Simulation summary

tetragonal Ca1 In4 La3 (P4/mmm) by r2SCAN => field gradient Vzz (Ca) 0.04 ×10²¹ V/m², field gradient's asymmetry (Ca) 0.00, quadrupole coupling size (Ca) 0.040 MHz, highest NQR line (Ca) 0.009 MHz
CaCr2As2 (I4/mmm) by r2SCAN => field gradient Vzz (Ca) -0.72 ×10²¹ V/m², field gradient's asymmetry (Ca) 0.00, quadrupole coupling size (Ca) 0.712 MHz, highest NQR line (Ca) 0.153 MHz, field gradient Vzz (Cr) 2.33 ×10²¹ V/m², field gradient's asymmetry (Cr) 0.00
monoclinic Co2 O7 P2 (C2/c) by r²SCAN+U => field gradient Vzz (Co) -8.48 ×10²¹ V/m², field gradient's asymmetry (Co) 0.72, quadrupole coupling size (Co) 86.2 MHz, highest NQR line (Co) 17.5 MHz, field gradient Vzz (P) 5.68 ×10²¹ V/m², field gradient's asymmetry (P) 0.27
triclinic Mn2 V13 (P-1) by r2SCAN => field gradient Vzz (Mn) -0.97 ×10²¹ V/m², field gradient's asymmetry (Mn) 0.84, quadrupole coupling size (Mn) 7.77 MHz, highest NQR line (Mn) 2.11 MHz
monoclinic P1 Si1 Zn1 (C2/m) by r2SCAN => field gradient Vzz (Zn) 12.6 ×10²¹ V/m², field gradient's asymmetry (Zn) 0.06, quadrupole coupling size (Zn) 37.1 MHz, highest NQR line (Zn) 11.1 MHz, field gradient Vzz (Si) 1.75 ×10²¹ V/m², field gradient's asymmetry (Si) 0.23
triclinic Bi4 Cu3 O14 V2 (P-1) by r²SCAN+U => field gradient Vzz (V) 1.92 ×10²¹ V/m², field gradient's asymmetry (V) 0.22, quadrupole coupling size (V) 2.42 MHz, highest NQR line (V) 0.515 MHz
orthorhombic Br6 Li4 Sr1 (Cmcm) by r2SCAN => field gradient Vzz (Sr) 3.09 ×10²¹ V/m², field gradient's asymmetry (Sr) 0.73, quadrupole coupling size (Sr) 22.8 MHz, highest NQR line (Sr) 3.63 MHz
rhombohedral Ga1 Ni16 Y2 (R3m) by r2SCAN => field gradient Vzz (Ga) -0.11 ×10²¹ V/m², field gradient's asymmetry (Ga) 0.00, quadrupole coupling size (Ga) 0.439 MHz, highest NQR line (Ga) 0.220 MHz